Simulation summary

Calculations on MgZnS2 (space group #26) with HSE yield a total spin moment of 0.00 μB/formula unit.
Calculations on Rb2MgTe2 (space group #72) with r²SCAN yield a net magnetic moment of 0.00 μB per formula unit.